| Formula | Symmetry | Functional | Result |
|---|---|---|---|
| TaCu2TlTe4 | C2, monoclinic | r2SCAN+rVV10 | unit cell volume 953.9 Å³; number of atoms in the cell 32 |
| CdSSe4 | Pmn21, orthorhombic | PBE+D3(BJ) | cell volume (12 atoms) 372.3 Å³ |